Simulation summary

compound; space group; theory; result; experiment
Ca2RhSi2; C2/m, #12; r2SCAN; "shear modulus 45.8 GPa; Young's modulus 112 GPa; Poisson ratio 0.23; density 3.87 g/cm³; hydrostatic bulk modulus 64.5 GPa; universal anisotropy index 0.87"; -
Pb2B2S5; P41212; r2SCAN; "shear modulus 19.2 GPa; Young's modulus 49.9 GPa; Poisson ratio 0.30; density 5.37 g/cm³; hydrostatic bulk modulus 41.3 GPa; universal anisotropy index 0.23"; Pb2B2S5 (monoclinic): density = 5.6 g/cm³ (directly measured, not X-ray)
C3Mo2Ti2; C2/m, #12; r2SCAN; "shear modulus 144 GPa; Young's modulus 358 GPa; Poisson ratio 0.24; density 6.70 g/cm³; hydrostatic bulk modulus 232 GPa; universal anisotropy index 0.29"; -
caesium hexafluorotitanate (Cs2TiF6); Fm-3m, #225; r2SCAN; "shear modulus 6.4 GPa; Young's modulus 17.0 GPa; Poisson ratio 0.34; density 3.85 g/cm³; hydrostatic bulk modulus 17.4 GPa; universal anisotropy index 0.00"; Cs2TiF6 (P-3m1): density = 4.1 g/cm³
Au3Lu3Sb4; I-43d, #220; r2SCAN; "shear modulus 41 GPa; Young's modulus 108 GPa"; -
InSe3Sn; P-1, #2; r2SCAN+rVV10; "shear modulus 15.1 GPa; Young's modulus 38.3 GPa; Poisson ratio 0.27; density 5.68 g/cm³; hydrostatic bulk modulus 23.5 GPa; universal anisotropy index 2.0"; -
tetragonal PbTiO3; P4mm; r2SCAN; "shear modulus 44 GPa; Young's modulus 110 GPa"; Young's modulus = 81 GPa (298 K)
SrMgMo3O8; P63mc; r2SCAN+U; "shear modulus 51 GPa; Young's modulus 130 GPa"; -